DFT results

Mg2Cu3Si in P63/mmc by r2SCAN → Cu 3d PDOS per atom integrated over occupied states 9.8, Cu 3d-band center vs. EF (occupied states) -3.67 eV, Si 3p PDOS per atom integrated over occupied states 3.9, Si 3p-band center vs. EF (occupied states) -3.87 eV
CsAg2ReBr8 in P-1 by r²SCAN+rVV10 → Br 4p PDOS per atom integrated over occupied states 5.4, Br 4p-band center vs. EF (occupied states) -2.54 eV
Bi(HSO4)3 in P63 by r2SCAN → Bi 6s PDOS per atom integrated over occupied states 1.9, occupied Bi 6s band center relative to the valence band maximum -7.94 eV, Bi 6p PDOS per atom integrated over occupied states 1.1, occupied Bi 6p band center relative to the valence band maximum -5.59 eV, H 1s PDOS per atom integrated over occupied states 0.4, occupied H 1s band center relative to the valence band maximum -8.24 eV
KH2PO4 in P21/c by r2SCAN → K 3p PDOS per atom integrated over occupied states 6.0, occupied K 3p band center relative to the valence band maximum -10.71 eV, H 1s PDOS per atom integrated over occupied states 0.4, occupied H 1s band center relative to the valence band maximum -7.33 eV, P 3p PDOS per atom integrated over occupied states 1.1, occupied P 3p band center relative to the valence band maximum -4.85 eV